Simulation summary

r²SCAN run on TlC3H2Se [P-1] finished: elastic constant (C24) = 1.0 GPa, elastic constant (C25) = 1.1 GPa, elastic constant (C26) = -0.1 GPa, elastic constant (C34) = 6.0 GPa, elastic constant (C35) = 4.0 GPa, elastic constant (C36) = 2.4 GPa
r²SCAN run on Ru2ScY2 [Immm] finished: elastic constant (C44) = 26.0 GPa, elastic constant (C55) = 44.9 GPa, elastic constant (C66) = 22.3 GPa
r²SCAN run on GaAuMgY [F-43m] finished: elastic constant (C11) = 104 GPa, elastic constant (C12) = 68.2 GPa, elastic constant (C44) = 38.7 GPa
r²SCAN run on In2Cu2Ni2ZrHf [P-4m2] finished: elastic constant (C11) = 240 GPa, elastic constant (C12) = 74.0 GPa, elastic constant (C13) = 122 GPa, elastic constant (C33) = 192 GPa, elastic constant (C44) = 82.7 GPa, elastic constant (C66) = 35.9 GPa